First-principles data

InAlPAs (space group #9) | TM | unit cell volume: 380.8 Å³ | number of atoms in the cell: 16 | volume per atom: 23.80 Å³
NaCoFeF6 (space group #149) | r2SCAN+U | unit cell volume: 450.0 Å³ | number of atoms in the cell: 36